First-principles data

crystal  symmetry  functional  interlayer slip barrier (harder-to-shear interface if there are two) [meV/Å²]
B2SeS  P3m1, no. 156  rev-vdW-DF2  1.22